Simulation summary

| Compound | Symmetry | Case | experiment | Theory | Result |
|---|---|---|---|---|---|
| CuHgSCl | Pbam | - | CuHgSCl (orthorhombic): band gap = 1.52 eV (298 K) | HSE | calculated smallest direct band-gap energy E_g,dir 1.82 eV; calculated energy gap including spin-orbit interaction 1.79 eV; calculated spin-orbit-corrected direct band-gap energy 1.83 eV |
| Fe₃As₂O₈ | P-1 | +2% biaxial strain in the (001) plane, other dimensions held | - | PBEsol+DMFT | maximum PM-phase persistent d-shell moment 3.878 μB; highest instantaneous on-site magnetic moment of the d electrons 3.895 μB |
| KNaAmTaO₅ | P4/nmm | - | - | r2SCAN shifted to the HSE06 gap | refractive index at 589 nm (E ⊥ c) 1.84; c-axis refractive index at 589 nm 1.82 |
| intermetallic Pt₇Zn₁₂ | Pbam | (110) surface, terminated by Zn over Pt, a half-occupied layer of Zn, Pt, Zn, Pt, Zn, a half-occupied layer of Zn, PtZn₂ and Zn | - | r²SCAN | scalar surface stress ½ Tr f (positive if tensile) 0.3 N/m |
| cobalt gallium sulfide Co₄GaS₈ | F-43m | - | - | r²SCAN | volume 16.6 Å^3/atom |
| yttrium gallium oxide Y₄Ga₂O₉ | P2₁/c | interstitial oxygen, in the growth that favours it most | - | r2SCAN with HSE06 band edges | defect formation energy at mid-gap 0.96 eV |
| scandium hafnium nitride ScHf₃N | P3m1 | - | - | r²SCAN | compression modulus 123 GPa |
| Li2NiO2 | P-3m1 | - | - | r2SCAN+U shifted to the HSE06 gap | threshold energy for direct absorption of 1 per micrometer 5.34 eV; calculated absorption edge offset above E_g 0.16 eV; threshold energy for direct absorption of 10 per micrometer 5.53 eV; linear absorption coefficient (direct transitions, 589 nm) 0.00 per μm; ideal solar cell efficiency for a 0.5 μm thick absorber with direct absorption only 0.0 % |